Computed values

Q: What does r²SCAN+rVV10 give for CdZnSi2As4 (space group I-4)?
A: The unit cell volume is 359.0 Å³, the number of formula units Z is 2 and the volume per atom is 22.44 Å³.

Task: estimate the DFT (LDA) result for BaAu₂BiSb (space group P4/nmm, #129).
Answer: unit cell volume 267.4 Å³ and number of formula units Z 2

Q: What does DFT-PBEsol give for ZrSnS₄ (space group Imma, #74)?
A: The unit cell volume (24 atoms) is 554.9 Å³ and the volume per atom is 23.12 Å³.

Task: estimate the DFT-PBE result for MgZnW₂O₈ (space group P2, #3).
Answer: unit cell volume 136.3 Å³ and number of formula units Z 1

Task: estimate the DFT-r2SCAN result for Ag₂Pt₃Se₈ (space group C2/m, #12).
Answer: unit cell volume 595.9 Å³ and number of atoms in the cell 26

Q: What does r²SCAN+U give for CoCrO₃ (space group Pnma, #62)?
A: The unit cell volume (Z = 4) is 188.8 Å³.

Q: What does DFT-r2SCAN give for MnSi4P4 (space group P1)?
A: The unit cell volume (9 atoms) is 147.2 Å³.

Q: What does MS2 give for Ca₇Zn₂₄GeO₃₂ (space group P1, #1)?
A: The unit cell volume is 827.5 Å³, the number of formula units Z is 1 and the volume per atom is 12.93 Å³.

Task: estimate the DFT-HSE06 result for KAu2PSe4 (space group I222).
Answer: unit cell volume 474.8 Å³, number of atoms in the cell 16 and volume per atom 29.68 Å³

Q: What does PET-OMat-S (machine-learned potential) give for InAl₄N₄Sb (space group R3m, #160)?
A: The unit cell volume (hexagonal axes, Z = 3) is 436.9 Å³.

Task: estimate the r²SCAN+U result for Ca₄NiO₅ (space group P3̄m1, #164).
Answer: unit cell volume (Z = 1) 126.9 Å³

Q: What does r²SCAN+rVV10 give for Hf₂SeS₃ (space group P3̄m1, #164)?
A: The unit cell volume is 277.9 Å³ and the number of formula units Z is 2.

Q: What does WC give for InAlSb₂ (space group P3m1, #156)?
A: The unit cell volume (4 atoms) is 127.1 Å³.

Q: What does DFT-PBE give for ScCu₂ (space group I4/mmm, #139)?
A: The unit cell volume (6 atoms) is 91.34 Å³.

Task: estimate the DFT-PBEsol result for BaSbO₂Cl (space group Cmcm, #63).
Answer: unit cell volume (20 atoms) 406.9 Å³

Q: What does DFT-r2SCAN give for PtAuGa₂ (space group Pmc2₁, #26)?
A: The unit cell volume is 133.8 Å³ and the number of formula units Z is 2.

Q: What does DFT-r2SCAN give for IrPd₂Ge₄ (space group P1̄, #2)?
A: The unit cell volume is 117.1 Å³ and the number of atoms in the cell is 7.

Task: estimate the EAM (force field) result for Ti₅Al₁₁ (space group P4mm, #99).
Answer: unit cell volume (16 atoms) 266.3 Å³

Task: estimate the MACE-MPA-0 (machine-learned potential) result for SrCuMg₂F₈ (space group Cmmm, #65).
Answer: unit cell volume 330.0 Å³ and number of atoms in the cell 24

Task: estimate the r²SCAN+rVV10 result for Ba₆RhN (space group C2/m, #12).
Answer: unit cell volume (16 atoms) 698.2 Å³

Q: What does DFT-r2SCAN give for Be₂Al (space group P6₃/mmc, #194)?
A: The unit cell volume (12 atoms) is 124.2 Å³ and the volume per atom is 10.35 Å³.

Task: estimate the DFT-PBEsol result for SrMgAg (space group Pnma, #62).
Answer: unit cell volume 322.0 Å³ and number of atoms in the cell 12

Q: What does PET-OMat-S+D3(BJ) (machine-learned potential) give for Sc₂O₃ (space group R3m, #160)?
A: The unit cell volume (hexagonal axes, Z = 3) is 184.5 Å³.

Task: estimate the DFT-r2SCAN result for PmPd₂Pb (space group Fm3̄m, #225).
Answer: unit cell volume (Z = 4) 334.1 Å³ and volume per atom 20.88 Å³